Crystal; Space group; Method; Result
Mg2Ni3Ir; P63/mmc; r²SCAN; "ε_2^inter(0.5 eV) 75; ε_2^inter(0.75 eV) 63; ε_2^inter(1 eV) 55; ε_2^inter(1.25 eV) 39; ε_2^inter(1.5 eV) 30; ε_2^inter(2 eV) 23"
TaNiPd; Cmcm; r²SCAN; "ε_2^inter(3 eV) 20; ε_2^inter(5 eV) 12"